Computed values

HfCrZn4 (space group No. 216); r²SCAN; log moment slope with log volume 1.33; hydrostatic bulk modulus 115 GPa
CoMnTe2 (space group No. 115); r2SCAN+rVV10; log moment slope with log volume 0.35; hydrostatic bulk modulus 20.2 GPa
ZnGaCr4S8 (space group F-43m); r²SCAN; log moment slope with log volume 0.92; hydrostatic bulk modulus 83.0 GPa
Hf6InSn (space group No. 200); r²SCAN; log moment slope with log volume -0.77; hydrostatic bulk modulus 113 GPa
La3GaSb (space group No. 11); r2SCAN+rVV10; log moment slope with log volume 1.60; hydrostatic bulk modulus 48.0 GPa
V3Sb2S6 (space group No. 193); r²SCAN; log moment slope with log volume 10.6; hydrostatic bulk modulus 54.2 GPa
MgRh3In3 (space group No. 166); r²SCAN; log moment slope with log volume 2.46; hydrostatic bulk modulus 132 GPa
GdPb3 (space group No. 221); r²SCAN; log moment slope with log volume 0.08; hydrostatic bulk modulus 54.0 GPa